First-principles data

[r2SCAN+rVV10] AlTiNS₂ (No. 12): conventional cell volume = 673.6 Å³, number of formula units Z = 8
[r2SCAN meta-GGA] SrPbHf2O6 (Imm2): unit-cell volume = 276.2 Å³, number of atoms in the cell = 20
[r2SCAN meta-GGA] Sc₆Se₅ (No. 160): unit cell volume (hexagonal axes, 33 atoms) = 703.9 Å³
[r2SCAN+U] Sc₂V₇O₁₀ (No. 1): unit cell volume = 201.0 Å³, number of formula units Z = 1
[vdW-DF2] Mg₄Te₃S (No. 215): conventional cell volume = 264.0 Å³, number of formula units Z = 1
[HSE06 hybrid DFT] Mg₂CuAgAl₂ (No. 12): unit cell volume (Z = 2) = 205.5 Å³, volume per atom = 17.12 Å³
[DFT (PBEsol)] Al₂PSb (No. 160): unit cell volume (hexagonal axes) = 295.6 Å³, number of formula units Z = 3
[PET-MAD-S 1.6 (machine-learned potential)] Y₃RuTl₃Ge₂ (No. 189): unit-cell volume (9 atoms) = 206.5 Å³
[HSE06 hybrid DFT] AgCuIn₄ (No. 123): volume of the conventional unit cell = 136.9 Å³, number of formula units Z = 1
[PBE+D3(BJ)] 3R-NbSe₂: unit cell volume (hexagonal axes, Z = 3) = 188.8 Å³
[r2SCAN meta-GGA] ordered In₀.₅Ga₀.₅NbO₄ (No. 3): unit cell volume (12 atoms) = 136.7 Å³, volume per atom = 11.39 Å³
[MACE-MPA-0 (machine-learned potential)] Ni2P (P-62m): unit cell volume = 99.88 Å³, number of atoms in the cell = 9